1. anti-NiAs-type NbN: DFT-LDA volume of the unit cell 42.08 Å³, number of atoms in the cell 4
2. CoPdSi4 [R-3m]: DFT-LDA volume of the unit cell (hexagonal axes, 18 atoms) 249.2 Å³